USb2O6 (C2/m) | HSE06+D3(BJ) (remark: doubtful) | effective mass of electrons: 6.53 m0
POF (P21) | LDA (remark: doubtful) | effective mass of electrons: 0.96 m0
CeAuSn intermetallic (P63mc) | r²SCAN | effective mass of electrons: 0.88 m0
sodium indium iodide NaInI4 (I-4) | r²SCAN | effective mass of electrons: 0.88 m0
barium cerium thorium nitride Ba3CeTh2N6 (C2/m) | r²SCAN | effective mass of electrons: 0.45 m0
MnRbGeBr5 (C2/c) | r²SCAN+U+rVV10 | effective mass of electrons: 1.30 m0
potassium sodium beryllium bromide KNaBeBr4 (P21/m) | r²SCAN+rVV10 | effective mass of electrons: 0.35 m0
C10H17NO6 (P21) | r²SCAN+rVV10 | effective mass of electrons: 41.00 m0
aluminum sulfide Al2S3 (I41md), on the lattice of Al2Se3 | GGA-PBEsol | effective mass of electrons: 0.33 m0
francium antimonide FrSb2 (C2/m) | r²SCAN+rVV10 | effective mass of electrons: 0.23 m0
LiGd(CN2)2 (P21/m) | r²SCAN | effective mass of electrons: 25.00 m0
mercury cadmium zinc selenide HgCdZn6Se8 (P-42m) | GGA-PBEsol | effective mass of electrons: 0.07 m0
Cr2Na2AsS6 (C2/m) | r²SCAN | effective mass of electrons: 2.30 m0
C16H12N8S2 (P-1) | SOGGA (remark: doubtful) | effective mass of electrons: 5.80 m0
calcite-type InBO3 | r²SCAN | effective mass of electrons: 0.45 m0
calcium silver fluoride Ca3Ag2F8 (P2/m) | r²SCAN | effective mass of electrons: 0.98 m0
VP3O9 (Cc) | r²SCAN+U | effective mass of electrons: 22.00 m0
potassium calcium uranium oxide K3Ca2UO6 (C2/m) | r²SCAN+U | effective mass of electrons: 8.60 m0
Cd3SnTe3S (Cm) | GGA-PBEsol | effective mass of electrons: 0.28 m0
Mg5ZnS2Te4 (P3m1) | GGA-PBEsol | effective mass of electrons: 0.19 m0
LiCrP2S6 (C2/c) | r²SCAN+rVV10 | effective mass of electrons: 5.00 m0
B3N2P (Imm2) | GLLB-SC | effective mass of electrons: 0.34 m0
Ge5SSe2Te2 (R3m) | HSE | effective mass of electrons: 0.23 m0
Ga2MgTe2Se2 (C2) | r²SCAN+rVV10 | effective mass of electrons: 0.31 m0